Simulation summary

We ran DFT-r2SCAN on Pd5Se4 (space group I4/m) and found that its unit-cell volume is 335.7 Å³ and its number of atoms in the cell is 18. We ran DFT-PBEsol on Ca2AgSb (space group Fm-3m) and found that its unit-cell volume is 411.8 Å³ and its number of formula units Z is 4. When monoclinic IrTeS2 (space group No. 12) is calculated with DFT-r2SCAN, the unit-cell volume (8 atoms) is 172.0 Å³. We ran DFT (LDA) on CsOs2O6 (space group Fd-3m) and found that its unit-cell volume is 1015 Å³ and its number of atoms in the cell is 72. We ran DFT-HSE06 on tetragonal iron thiogallate (space group No. 111) (remark: not the ground state) and found that its unit-cell volume (7 atoms) is 149.6 Å³. When Ag8Al7HfTe16 (space group I-4) is calculated with HSEsol, the unit-cell volume is 1931 Å³ and the number of formula units Z is 2. When hexagonal Sc2LaSi6 (space group No. 191) is calculated with PET-OMat-S (machine-learned potential), the unit-cell volume (9 atoms) is 167.9 Å³. When orthorhombic MgScNO (space group No. 57) is calculated with DFT-HSE06, the unit-cell volume (16 atoms) is 196.9 Å³.